DFT results

crystal & symmetry & functional & result \\
\hline
BaAu2GeSe2S2 & C2 & r2SCAN+rVV10 & S NQCC (absolute value) 20.9 MHz; highest NQR transition frequency for S 11.8 MHz \\
Pt2ZnIn & P4/mmm & DFT (r2SCAN) & In NQCC (absolute value) 112 MHz; highest NQR transition frequency for In 18.6 MHz \\
La5Mg2Al & I4/mmm & DFT (r2SCAN) & Al NQCC (absolute value) 1.17 MHz; highest NQR transition frequency for Al 0.350 MHz \\
thortveitite-type indium germanate & - & DFT (r2SCAN) & Ge NQCC (absolute value) 25.7 MHz; highest NQR transition frequency for Ge 4.26 MHz \\
Ba2CaPd2 & Immm & DFT (r2SCAN) & Ca NQCC (absolute value) 5.04 MHz; highest NQR transition frequency for Ca 1.08 MHz; EFG tensor eigenvalue V$_{zz}$ for Pd -6.55 ×10²¹ V/m²; asymmetry parameter of the electric field gradient at Pd 0.78; Pd NQCC (absolute value) 104 MHz; highest NQR transition frequency for Pd 28.6 MHz \\
BaGaF$_{5}$ & No. 15 & DFT (r2SCAN) & Ga NQCC (absolute value) 40.8 MHz; highest NQR transition frequency for Ga 22.2 MHz \\
NiVSe$_{4}$ & No. 8 & r2SCAN+rVV10 & V NQCC (absolute value) 4.14 MHz; highest NQR transition frequency for V 0.867 MHz \\
KVO$_{2}$F$_{2}$ & No. 11 & DFT (r2SCAN) & V NQCC (absolute value) 4.72 MHz; highest NQR transition frequency for V 0.927 MHz \\